Task: estimate the optPBE-vdW result for N1 Zn1 Zr2 (space group No. 63).
Answer: cell volume 254.2 Å³ and number of atoms in the cell 16

Q: What does DFT-PBE give for O4 Ta1 Y1 (space group No. 115)?
A: The cell volume (Z = 1) is 69.46 Å³ and the volume per atom is 11.58 Å³.

Task: estimate the MACE-MPA-0 (machine-learned potential) result for Au2ZnSnS4 (space group P-42c).
Answer: cell volume (Z = 2) 369.7 Å³

Task: estimate the DFT-r2SCAN result for Ge2 Si1 Sn1 (space group No. 8).
Answer: cell volume 594.7 Å³ and number of formula units Z 6